Computed values

clinopyroxene zinc metasilicate, at 600 K by DFT-r2SCAN → a-axis phonon thermal conductivity κ_ph 1.6 W/m-K, b-axis lattice thermal conductivity 1.4 W/m-K, κ_L along c 3.4 W/m-K
La5CoIrAu2 (Cmc21) by DFT-r2SCAN → ρλ along the worst axis 66.5 ×10⁻¹⁶ Ω m²
bcc Cs(100)/orthorhombic perovskite SrNbO3(010) interface by r2SCAN+rVV10 → W_sep 0.66 J/m2, closest atomic contact across the interface 3.07 Å, contact potential difference Φ(film) − Φ(substrate) 0.04 eV
Cu2ZnSiTe3S (Cm), electrons by HSE06+SOC → maximum power factor divided by relaxation time at 300 K 3.7 ×10¹⁰ W/(m K² s), maximum power factor divided by relaxation time at 600 K 15 ×10¹⁰ W/(m K² s), maximum power factor divided by relaxation time at 900 K 29 ×10¹⁰ W/(m K² s)